Calculated properties

DFT (r2SCAN) gives FeRh9Zn2 [P4/mmm] a main component V_zz of the EFG tensor at Fe of -0.30 ×10²¹ V/m², an electric field gradient asymmetry η at the iron nucleus of 0.00, a main component V_zz of the EFG tensor at Zn of 0.19 ×10²¹ V/m², an electric field gradient asymmetry η at the zinc nucleus of 0.00, an unsigned quadrupole coupling constant (QCC) of Zn of 0.559 MHz and a highest Zn NQR frequency of 0.168 MHz. SevenNet-0 (machine-learned potential) predicts that BaSSe3Sr5Te2 [Cm] (under uniaxial strain of -0.8% in the [100] direction) has a frequency of the lowest Γ-point optical mode (negative values denote imaginary frequencies) of 41.47 1/cm. DFT (r2SCAN) predicts that F6LuNa3 [R3] has a frequency of the lowest Γ-point optical mode (negative values denote imaginary frequencies) of 132.6 1/cm. DFT (r2SCAN) gives Au2Ca2Cu [Immm] a V/N of 22 Å³/atom. r2SCAN+U+rVV10 gives Br4Tl2V [Pbam] a hole effective mass along a of 1.9 m₀, a m*_h,∥c of 2.7 m₀ and a hole eff. mass (b direction) of 2.9 m₀. HSE06+D3(BJ) predicts that ordered Zr0.5Ti0.5Te2 [C2/m] (under uniaxial strain of -1.2% in the [100] direction) has a calculated electronic band gap of 0.0 eV. r2SCAN+rVV10 predicts that P-31m BaSb2O6 (10-11) deposited on P-43m Cu3VS4 (110) has an ideal work of separation of 0.746 J/m^2, a shortest interatomic distance across the interface of 1.89 Å and a dipole potential step across the interface of -0.749 eV. r2SCAN+rVV10 with HSE06 band edges predicts that the P21/m Nb2Se3 (10-1)/Fm-3m BaSe (100) contact (remark: this method failed a lab check: a barrier's change between two metals on one substrate) has a Schottky barrier Φ_n of 1.82 eV and a Schottky barrier Φ_p of 0.85 eV. DFT (r2SCAN) predicts that Ba3O12SrTi4 [I4mm] (remark: signs depend on the cell's orientation) has a SHG tensor component d31 of -10.3 pm/V and a SHG tensor component d33 of -10.2 pm/V. r2SCAN+SOC predicts that CrMn2V [P4/mmm] has an orbital moment of V for c-axis magnetisation of -0.022 μ_B and a m_orb(V) for M ∥ a of -0.021 μ_B. r2SCAN+U gives CoFeO6Pa [P42nm] an ab-plane hole mass of 1.1 m₀ and a m*_h,∥c of 3.1 m₀. hybrid DFT (HSE06) predicts that lanthanum on the zirconium site paired with chlorine on the oxygen site in monoclinic zirconium(IV) oxide (remark: the host may rearrange around Cl_O(+3); the host may rearrange around La_Zr(+1)) has a binding energy ((Cl_O–La_Zr)^4+ from Cl_O^3+ + La_Zr^1+, positive = bound) of 0.90 eV. DFT (r2SCAN) gives CuIn2Sc3 [P4/mmm] a magnetic transition temperature from mean-field theory (MFT) of 284 K and a spin-wave bandwidth of 694 meV. DFT (r2SCAN) predicts that In2MgRh4Sc [P4/mmm] has an absorptive part of the interband relative permittivity at 3 eV of 12 and an absorptive part of the interband relative permittivity at 5 eV of 8.3. optB86b-vdW predicts that Al3Ta2W [R-3m] has a V/N of 16 Å³/atom. DFT (r2SCAN) predicts that Co4Sn6Zr [I-42m] has a site-resolved magnetic moment (Zr) of 0.05 μ_B and a site-resolved magnetic moment (Co) of 0.29 μ_B. optB86b-vdW predicts that neutral copper in an interstitial position in AsO6SbSr [P312] (27 atoms per supercell, pure elements as reference) (remark: doubtful: it includes the strain energy of another functional's geometry) has a defect formation energy of 2.8 eV. DFT (r2SCAN) gives nitrogen on the oxygen site paired with fluorine on the oxygen site in alpha-tin(II) oxide a lowest energy found at a separation of 3.81 Å relative to the nearest-neighbor pair (charge state 0) of 0.01 eV and a lowest energy found at a separation of 4.94 Å relative to the nearest-neighbor pair (charge state 0) of 0.16 eV. rSCAN gives metacinnabar (mercury(II) sulfide) (under uniaxial strain of -3.6% in the [111] direction, other dimensions fixed) a strain energy per atom of 9.728 meV/atom and a uniaxial normal stress (compression negative) of -3.147 GPa. B3LYP gives NbSe3 [P21/m] (remark: it relaxed far from the starting structure) an a of 14.264 Å, a lattice parameter b of 3.565 Å, a unit cell dimension c of 18.329 Å and an angle β between lattice vectors a and c of 121.75 deg. DFT (LDA) predicts that a sheet of MnPt2Se6 [C2/m] (2-layer stack) has a surface ionisation energy of 5.5 eV. DFT (PBEsol) gives LaRuRhP2 [I-4m2] a frequency of the lowest Γ-point optical mode (negative values denote imaginary frequencies) of 90.45 1/cm. r2SCAN+rVV10 predicts that GePb3Te4 [Pm-3m] has a B_0 of 46 GPa. r2SCAN+rVV10 predicts that Cs2I8Zn3 [Cm] has a calculated lowest direct bandgap of 3.33 eV and a calculated E_g^SOC of 3.05 eV. Meep, on r2SCAN with the gap of VASP's r2SCAN gives Ni2O4Zn [I41/a] (gap: own, wavelength: 248, period: 100, width: 30, height: 150) an extinction ratio of the wire grid at 248 nm of 22.7 dB and a wire-grid polarizer transmittance at 248 nm of 45 %. r2SCAN+rVV10 predicts that Fm-3m Ca (111) deposited on P63/mmc Ti2AlC (0001) has an ideal work of separation of 2.11 J/m^2, a shortest interatomic distance across the interface of 3.04 Å and a work function difference (film minus the substrate) of -1.82 eV. PET-OMat-S (machine-learned potential) gives AgCoCu2 (11-20) [R3m] (thickness t = 3.9 Å) a surface energy σ of 1.4 J/m^2. r2SCAN+rVV10 predicts that BBaFe [P4/nmm] has a (ρλ)_max (worst transport axis) of 231 ×10⁻¹⁶ Ω m². r2SCAN+rVV10 predicts that Rb2PaSnTe4 [P2/m] has a mean Rb Bader volume of 30.2 Å3, a mean Pa Bader volume of 23.9 Å3, a mean Sn Bader volume of 26.1 Å3 and a mean Te Bader volume of 48.9 Å3. DFT (r2SCAN) predicts that a dilute Fe solute in YNi2Al3 [P6/mmm] (remark: it replaces Al; with a chemical potential of -0.92 eV for the replaced atom) has a solution enthalpy referenced to the pure solute element of 0.28 eV. DFT (r2SCAN) predicts that potassium hexahydroxostannate(IV) [R-3] (temperature: 300 K) has a lattice component of thermal conductivity (κ_l) of 2.5 W m⁻¹ K⁻¹, a k_L (no isotope scattering) of 2.5 W m⁻¹ K⁻¹, a lattice thermal conductivity κ_L for 100 nm grains of 2.1 W m⁻¹ K⁻¹, a thermal diffusivity due to phonons of 1.1 mm²/s and a C_V of 2.33 MJ/(m³ K). DFT (r2SCAN) gives SrLaGa4 [Immm] an absorptive part of the interband relative permittivity at 0.5 eV of 27, an absorptive part of the interband relative permittivity at 0.75 eV of 40, an absorptive part of the interband relative permittivity at 1 eV of 31, an absorptive part of the interband relative permittivity at 1.25 eV of 26, an absorptive part of the interband relative permittivity at 1.5 eV of 21 and an absorptive part of the interband relative permittivity at 2 eV of 12.